DFT results

PrZn5 (P6/mmm, #191) by r2SCAN meta-GGA => absorptive part ε_2 of the interband dielectric function averaged from 800 to 2500 nm 30